First-principles data

When CaGeAs2O8 [C2/m] is calculated with r2SCAN+D3(BJ), the cell volume (Z = 2) is 292.7 Å³ and the volume per atom is 12.20 Å³.